First-principles data

the tungsten tin telluride WSnTe4 (space group P-6m2) was studied in rev-vdW-DF2, where its unit cell volume equals 168.6 Å³, its number of formula units Z equals 1 and its volume per atom equals 28.11 Å³. Within DFT-PBE, ScSCl (space group P63mc) is found to have a unit cell volume (Z = 2) of 163.4 Å³. Within DFT-r2SCAN, manganese gallium selenide (space group I-4) is found to have a unit cell volume (Z = 2) of 352.6 Å³. the manganese tantalum oxide Mn2Ta2O7 (space group Fd-3m) was studied in DFT-PBE (remark: not the ground state), where its unit cell volume (88 atoms) equals 1106 Å³.